Calculated properties

NbTaO$_{4}$F$_{2}$ (space group Pnma) by r2SCAN+rVV10 -> total magnetization 0.00 μB per formula unit
In$_{4}$Y$_{5}$Ca (space group P4/mmm) by r2SCAN -> total magnetization 0.00 μB per formula unit
HgPt$_{6}$Fe (space group P4/mmm) by PBEsol (remark: another spin order may be lower) -> total magnetization 4.19 μB per formula unit
SnPtTe (space group P2$_{1}$3) by r2SCAN+rVV10 -> total magnetization 0.00 μB per formula unit
LuSF (space group R$\bar{3}$m) by HSE06 -> total magnetization 0.00 μB per formula unit
VScCl$_{4}$ (space group P2/c) by r2SCAN+U+rVV10 (remark: the magnetic order is undecided) -> total magnetization 2.00 μB per formula unit
Ce5Ru3Al2 (space group R3) by r2SCAN -> total magnetization 4.51 μB per formula unit
CoPt2Ni (space group R-3m) by PBEsol (remark: doubtful; another spin order may be lower) -> total magnetization 3.03 μB per formula unit
ThNa$_{2}$Te$_{3}$ (space group C2/c) by r2SCAN+rVV10 -> total magnetization 0.00 μB per formula unit
Mn$_{2}$OSe (space group P$\bar{4}$m2) by r2SCAN -> total magnetization 0.00 μB per formula unit
anhydrite-type sodium perchlorate by r2SCAN -> total magnetization 0.00 μB per formula unit
Fe$_{6}$PtMn (space group P$\bar{6}$m2) by r2SCAN (remark: another spin order may be lower) -> total magnetization 21.68 μB per formula unit